Task: estimate the DFT-LDA result for Cu8Si (space group Fm-3m) (compare: mixture).
Answer: volume in LDA 11.11 Å³ per atom and formation energy in LDA -0.038 eV per atom